Pb6CdTeO10 (space group C2221), (011) surface, ending in O (out of CdO) over 2 Pb (out of Pb2O2), 2 O (out of Pb2O2), PbO, Cd (out of CdO) and O by r²SCAN -> change in distance of the outermost O atoms from the slab midplane on relaxation -0.08 Å
YbPtZn (space group Pnma) by r²SCAN -> second-order elastic constant C44 51.4 GPa, second-order elastic constant C55 30.8 GPa, second-order elastic constant C66 33.7 GPa
ordered CuSn0.5Si0.5O3 (space group Pmm2), +0.75% shear deformation between [100] and [010] by r²SCAN (remark: not the ground state; doubtful: it relaxed to a cell whose proportions differ from the given one's by over 8%) -> lowest zone-center optical phonon frequency (negative if imaginary) 29.54 cm⁻¹
La2GaSn8 (space group P4/mmm) by r²SCAN -> real permittivity ε′ at 633 nm -17, Im(ε) at 633 nm 28
AsGa3Se3 (space group Cm) by HSE06 with spin–orbit coupling -> Seebeck coefficient S of the undoped material at 900 K -479 uV/K
NaYRuH6 (space group F-43m), Y on Ru's site, in the growth that favours it most by r2SCAN with HSE06 band edges (remark: further charges may be stable) -> E_f(q = +1, EF = E_VBM) 2.93 eV, E_f(q = 0, EF = E_VBM) 6.16 eV
BaHf(PO4)2 (space group P-3m1), electrons by r2SCAN with spin–orbit coupling -> largest ratio of power factor to scattering time at 300 K 3.9 ×10¹⁰ W/(m K² s), largest ratio of power factor to scattering time at 600 K 10 ×10¹⁰ W/(m K² s), largest ratio of power factor to scattering time at 900 K 16 ×10¹⁰ W/(m K² s)
AlNO2Zn2 (space group Cmc2_1), vacancy on the N sublattice by r2SCAN with HSE06 band edges (remark: further charges may be stable) -> zero-phonon energy for electron capture at a centre of charge +3 2.20 eV, lattice relaxation energy for electron capture by the +3 charge state 1.05 eV, mean energy of the phonons coupled to electron capture by a center of charge +3 33 meV, lower limit on the Huang–Rhys factor for electron capture by a center of charge +3 31.6, classical electron capture barrier ΔEb (initial charge +3) 0.31 eV, vertical emission energy for radiative electron capture by the +3 state 1.15 eV
Al3Ca2Cu (space group P6_3/mmc) by GGA-PBEsol -> ΔEf -0.31 eV per atom
RbPbCo2Cl8 (space group R-3) by HSE -> maximum magnitude of the atomic-sphere moment μ(Co) 2.63 μB, maximum magnitude of the atomic-sphere moment μ(Cl) 0.13 μB, maximum magnitude of the atomic-sphere moment μ(Pb) 0.13 μB
NiTe (space group R-3m) by r2SCAN+rVV10 -> average on-site IFC (Ni) 139 N/m, average on-site IFC (Te) 138 N/m
AsHfZr (space group Pnnm) by r²SCAN -> ΔEf -1.01 eV per atom
α-La2S3, temperature: 300 K by r2SCAN+rVV10 -> third-order anharmonic force in classically sampled thermal configurations as a percent of the harmonic force 15, percentage contribution of four-phonon processes to the scattering of heat-carrying phonons 4, coherences' conductivity κC as a percentage of total lattice thermal conductivity 7
ScHf2Al2 (space group P4/mbm) by r²SCAN -> bulk modulus (K) 106 GPa
SnSb2Te4 (space group R-3m), at 4.5 GPa by r2SCAN+rVV10 -> cell length a 4.236 Å, c lattice constant 40.13 Å, calculated density 6.972 g/cm³, ⟨dNN⟩ 3.006 Å, shortest Sn–neighbor distance in the first coordination shell 3.060 Å, longest Sn bond length in the first coordination shell 3.060 Å; vs experiment: SnSb2Te4 (hR7, R-3m) at ambient pressure: a = 4.31, c = 41.7 Å (electron diffraction); SnSb2Te4 (trigonal, R-3m) at ambient pressure: density = 6.493 g/cm³ (calculated from lattice parameters)
OZn (space group R3m) by r²SCAN -> second-order elastic constant C11 212 GPa, second-order elastic constant C12 129 GPa, second-order elastic constant C13 110 GPa, second-order elastic constant C33 228 GPa, second-order elastic constant C44 37.0 GPa, second-order elastic constant C14 7.7 GPa
Sn2Ta (space group Fddd) by r²SCAN -> mean Bader effective charge QB of Ta 0.59 e, mean Bader effective charge QB of Sn -0.29 e
AsPdSb (space group P2_13) by r²SCAN -> incompressibility 108 GPa
Hf3N6TaZr2 (space group C2/m) by r²SCAN -> σ_abs/V for a small spherical nanoparticle in water at λ = 400–700 nm 43 μm²/μm³, σ_abs/V for a small spherical nanoparticle in water at λ = 700–1350 nm 1.1 μm²/μm³
F6SrV (space group P-1) by r2SCAN+U -> V 3d orbital occupancy per atom 2.7, occupied V 3d band centre relative to the VBM -4.16 eV, F 2p orbital occupancy per atom 5.6, occupied F 2p band centre relative to the VBM -4.09 eV
P63/mmc VP(10-10) on Cmcm TiSi2(010) by r2SCAN+rVV10 -> work of separation (WoS) 2.79 J/m², shortest interfacial contact distance 2.31 Å, work function of VP minus that of TiSi2 0.98 eV
As4MoV (space group Cm) by r2SCAN with spin–orbit coupling -> magnetic anisotropy constant K 0.0053 MJ/m³, magnetic anisotropy ΔE 0.0033 meV per magnetic atom, spin part of the magnetisation 0.08 T
CaIn2LaMg2 (space group P-3m1) by r²SCAN -> In 5p orbital occupancy per atom 3.2, EF-referenced center of mass of the occupied In 5p partial DOS -1.49 eV
B5Os3Sr2 (space group C2) by r²SCAN -> strontium 4d density of states at the Fermi energy per eV per strontium atom 0.32, osmium 5d density of states at the Fermi energy per eV per osmium atom 0.52, boron 2p density of states at the Fermi energy per eV per boron atom 0.16